Computed values

crystal	symmetry	method	bulk modulus B [GPa]
rhombohedral Y3N2	R-3m	r²SCAN+rVV10	103